Calculated properties

r²SCAN+D4 gives bixbyite In₂O₃ a unit cell volume (80 atoms) of 1041 Å³.
PET-OMat-S (machine-learned potential) predicts that KAuCl₂ in C2/m has a unit cell volume of 319.6 Å³ and a number of formula units Z of 2.